- triclinic CsAlTi2O6 (space group P-1, no. 2): r2SCAN+rVV10 unit cell volume 276.0 Å³, number of formula units Z 2
- CaGa3Al (space group I4mm): DFT (r2SCAN) unit cell volume (10 atoms) 202.1 Å³